DFT results

r2SCAN+rVV10 predicts that Bi5La6Te in C2/m has a plasma frequency of 2.56 eV, a rms Fermi velocity of 6.10 ×10⁵ m/s, a resistivity times mean free path of 46.5 ×10⁻¹⁶ Ω m², a lowest plasma frequency of 2.48 eV, a highest plasma frequency of 2.66 eV and a resistivity times mean free path along best axis of 42.6 ×10⁻¹⁶ Ω m².